Simulation summary

We ran r2SCAN+rVV10 on a-Te90Sb10 (remark: a learned potential made the glass) and found that its harmonic heat capacity (500 K) is 0.195 J/(g K) and its harmonic heat capacity (600 K) is 0.195 J/(g K).
When a-HfO2–Al2O3–TiO2 (79.8 mol% HfO2, 12.4 mol% Al2O3, 7.9 mol% TiO2) is calculated with r2SCAN+rVV10 (remark: a learned potential made the glass), the harmonic heat capacity (500 K) is 0.382 J/(g K) and the harmonic heat capacity (600 K) is 0.396 J/(g K).